[PET-OMAD-S (machine-learned potential)] orthorhombic intermetallic Ag4Al (Immm): lowest zone-center optical phonon frequency (negative if imaginary) = 56.95 1/cm, mean coefficient of linear thermal expansion at room temperature = 15.40 ppm/K, Grüneisen parameter at room temperature = 2.088, heat capacity Cp at room temperature = 123.70 J/(mol K), entropy at 298.15 K = 197.60 J/(mol K)
[PBEsol+DMFT] orthorhombic Ti3VRu2Si4 (titanium vanadium ruthenium silicide) (Amm2): γ = 37.11 mJ/(mol K²)
[r2SCAN meta-GGA] cubic CGa2NSc6 (Fm-3m): hull distance = 0.0 meV atom⁻¹, cohesive energy per atom = 5.27 eV/atom, density of states at the Fermi level = 0.35 per eV per atom, band value of the electronic specific heat coefficient = 8.3 mJ/(mol K²), D_calc = 4.20 g/cm^3
[r2SCAN meta-GGA] Sc3FeSn3 (C2/m): hull distance = 109 meV atom⁻¹, cohesive energy per atom = 4.28 eV/atom, density of states at the Fermi level = 0.54 per eV per atom, band value of the electronic specific heat coefficient = 8.89 mJ/(mol K²), D_calc = 5.89 g/cm^3, SOC-corrected formation energy = -0.488 eV/atom
[PET-OMAD-S (machine-learned potential)] tetragonal ordered ZrSi0.5Ge0.5O4 (I-4m2): mean coefficient of linear thermal expansion at room temperature = 3.003 ppm/K, Grüneisen parameter at room temperature = 0.704, heat capacity Cp at room temperature = 106.08 J/(mol K), entropy at 298.15 K = 96.66 J/(mol K)
[r2SCAN meta-GGA] orthorhombic GdY7O12 (gadolinium yttrium oxide) (I212121): constant-volume heat capacity at 50 K = 50 J/(mol K), constant-volume heat capacity at 100 K = 160 J/(mol K), constant-volume heat capacity at 200 K = 328 J/(mol K), constant-volume heat capacity at 298 K = 404 J/(mol K), constant-volume heat capacity at 600 K = 472 J/(mol K), constant-volume heat capacity at 1000 K = 488 J/(mol K)
[r²SCAN+rVV10] amorphous Nb50La35Hf15 oxide (remark: a learned potential made the glass): vibrational entropy at 300 K = 2.59 k_B per atom, zero-point energy (ZPE) = 65.2 meV atom⁻¹
[PBEsol+DMFT] HfNbIn (I4mm): γ = 8.991 mJ/(mol K²)
[PBEsol+DMFT] tetragonal intermetallic V7Ir (I4/mmm): γ = 21.936 mJ/(mol K²)
[PBEsol+DMFT] orthorhombic intermetallic MnCo (Pmma), at p = 8 GPa: γ = 6.890 mJ/(mol K²)
[r2SCAN meta-GGA] tetragonal intermetallic Y5Zn2In (I4/mcm): hull distance = 13 meV atom⁻¹, cohesive energy per atom = 3.62 eV/atom, density of states at the Fermi level = 0.91 per eV per atom, band value of the electronic specific heat coefficient = 17.12 mJ/(mol K²), D_calc = 5.37 g/cm^3
[r2SCAN meta-GGA] monoclinic intermetallic Mg2Ni2Al3 (C2/m): hull distance = 67 meV atom⁻¹, cohesive energy per atom = 3.75 eV/atom, density of states at the Fermi level = 0.28 per eV per atom, band value of the electronic specific heat coefficient = 4.62 mJ/(mol K²), D_calc = 3.80 g/cm^3
[r2SCAN meta-GGA] monoclinic intermetallic HfIrZn11 (C2/m): hull distance = 72 meV atom⁻¹, cohesive energy per atom = 2.45 eV/atom, density of states at the Fermi level = 0.27 per eV per atom, band value of the electronic specific heat coefficient = 8.5 mJ/(mol K²), D_calc = 9.53 g/cm^3, SOC-corrected formation energy = -0.162 eV/atom
[r2SCAN meta-GGA] monoclinic ordered Mn2Ga0.5Al2.5 (C2/m): hull distance = 67 meV atom⁻¹, cohesive energy per atom = 3.58 eV/atom, density of states at the Fermi level = 0.42 per eV per atom, band value of the electronic specific heat coefficient = 4.95 mJ/(mol K²), D_calc = 4.66 g/cm^3
[PBEsol+DMFT] V2BC (Amm2), on the lattice of Ti2BC: γ = 7.968 mJ/(mol K²)
[PBEsol+DMFT] tetragonal intermetallic TaPt2Ni (I4/mmm), ε_[001] = +1%, uniaxial: γ = 4.616 mJ/(mol K²)
[PBEsol+DMFT] Sc3CoGa3Ge2 (P-62m): γ = 6.687 mJ/(mol K²)
[r2SCAN meta-GGA] LuZn3 (Pnma): hull distance = 0.0 meV atom⁻¹, cohesive energy per atom = 2.56 eV/atom, density of states at the Fermi level = 0.38 per eV per atom, band value of the electronic specific heat coefficient = 3.60 mJ/(mol K²), D_calc = 8.98 g/cm^3
[r2SCAN meta-GGA] monoclinic Y2Hf4Al3C3 (yttrium hafnium aluminum carbide) (C2/c): hull distance = 52 meV atom⁻¹, cohesive energy per atom = 6.36 eV/atom, density of states at the Fermi level = 0.32 per eV per atom, band value of the electronic specific heat coefficient = 9.1 mJ/(mol K²), D_calc = 7.93 g/cm^3, SOC-corrected formation energy = -0.753 eV/atom
[r2SCAN meta-GGA] cubic intermetallic ScMgRuPt (F-43m): hull distance = 70 meV atom⁻¹, cohesive energy per atom = 5.16 eV/atom, density of states at the Fermi level = 0.48 per eV per atom, band value of the electronic specific heat coefficient = 4.52 mJ/(mol K²), D_calc = 9.53 g/cm^3, SOC-corrected formation energy = -0.715 eV/atom
[r²SCAN+rVV10] C4H12O14P2Zn (P-1): entropy of lattice vibrations at 50 K = 40 J/(mol K), entropy of lattice vibrations at 100 K = 119 J/(mol K), entropy of lattice vibrations at 200 K = 274 J/(mol K), entropy of lattice vibrations at 298 K = 406 J/(mol K), entropy of lattice vibrations at 600 K = 736 J/(mol K), entropy of lattice vibrations at 1000 K = 1049 J/(mol K)
[PBEsol+DMFT] trigonal VTa2TiN4 (vanadium tantalum titanium nitride) (P3m1) (remark: doubtful: differences from other cells or methods may come from unequal k-meshes, smearings or other settings): γ = 10.928 mJ/(mol K²)
[r2SCAN meta-GGA] tetragonal intermetallic GdMo2Al4 (I4/mmm): hull distance = 27 meV atom⁻¹, cohesive energy per atom = 4.63 eV/atom, density of states at the Fermi level = 0.49 per eV per atom, band value of the electronic specific heat coefficient = 8.05 mJ/(mol K²), D_calc = 6.26 g/cm^3
[r²SCAN+U] Sr3Fe2TcO9 (C2/m): hull distance = 0.0 meV atom⁻¹, density of states at the Fermi level = 0.20 per eV per atom, band value of the electronic specific heat coefficient = 7.2 mJ/(mol K²), D_calc = 5.62 g/cm^3
[r2SCAN meta-GGA] orthorhombic AuP3 (gold phosphide) (Pmmn): hull distance = 99 meV atom⁻¹, cohesive energy per atom = 3.40 eV/atom, density of states at the Fermi level = 0.21 per eV per atom, band value of the electronic specific heat coefficient = 1.96 mJ/(mol K²), D_calc = 6.21 g/cm^3, SOC-corrected formation energy = -0.021 eV/atom
[r2SCAN meta-GGA] tetragonal intermetallic La2MgNi2 (P4/mbm): entropy of lattice vibrations at 50 K = 39.0 J/(mol K), entropy of lattice vibrations at 100 K = 98.0 J/(mol K), entropy of lattice vibrations at 200 K = 175.0 J/(mol K), entropy of lattice vibrations at 298 K = 223.0 J/(mol K), entropy of lattice vibrations at 600 K = 309.0 J/(mol K), entropy of lattice vibrations at 1000 K = 372.5 J/(mol K)
[r2SCAN meta-GGA] tetragonal intermetallic Ca2Mg (P4/mmm): hull distance = 13 meV atom⁻¹, cohesive energy per atom = 2.01 eV/atom, density of states at the Fermi level = 0.90 per eV per atom, band value of the electronic specific heat coefficient = 6.36 mJ/(mol K²), D_calc = 1.64 g/cm^3
[r2SCAN meta-GGA] tetragonal intermetallic CaGa3Al4 (P4/mmm): hull distance = 58 meV atom⁻¹, cohesive energy per atom = 3.32 eV/atom, density of states at the Fermi level = 0.19 per eV per atom, band value of the electronic specific heat coefficient = 3.52 mJ/(mol K²), D_calc = 3.80 g/cm^3
[PBEsol+DMFT] rhombohedral intermetallic Ru2CoNi2Al3(11-20) surface (R3m), 4.1 Å thick film: γ = 60.192 mJ/(mol K²)
[PBEsol+DMFT] orthorhombic NiP3Si2 (Imm2), uniaxial [100] strain of +3%, laterally clamped: γ = 4.944 mJ/(mol K²)
[r2SCAN meta-GGA] rhombohedral intermetallic Sr2Rh5Cu12 (R-3m): hull distance = 26 meV atom⁻¹, cohesive energy per atom = 4.15 eV/atom, density of states at the Fermi level = 0.48 per eV per atom, band value of the electronic specific heat coefficient = 21.3 mJ/(mol K²), D_calc = 8.57 g/cm^3
[r²SCAN+rVV10] monoclinic PtCr2O8 (platinum chromium oxide) (C2/m): constant-volume heat capacity at 50 K = 32 J/(mol K), constant-volume heat capacity at 100 K = 80 J/(mol K), constant-volume heat capacity at 200 K = 150 J/(mol K), constant-volume heat capacity at 298 K = 190 J/(mol K), constant-volume heat capacity at 600 K = 243 J/(mol K), constant-volume heat capacity at 1000 K = 262 J/(mol K)